DFT results

HSE06+D3 gives Zr3TiS8 (R-3m) a unit-cell volume (hexagonal axes, 36 atoms) of 819.7 Å³.

SevenNet-l3i5 (machine-learned potential) gives SnSi5 (Cmc21) a unit-cell volume of 579.9 Å³ and a number of formula units Z of 4.